crystal; symmetry; theory; net moment per formula unit [μB]
HfMoO5; C2/c, no. 15; r²SCAN; 0.00
trirutile Bi2MgO6; -; r²SCAN; 0.00